Calculated properties

UCu2P2O10 (C2/m, no. 12) was studied in HSE03, where its calculated band gap equals 3.6 eV.

Within PET-MAD-S 1.6 (machine-learned potential), a (1 0 0)-oriented lanthanum diantimonide surface (P4/nmm, no. 129) (slab thickness = 9.0 Å) is found to have a surface energy of 0.7 J/m².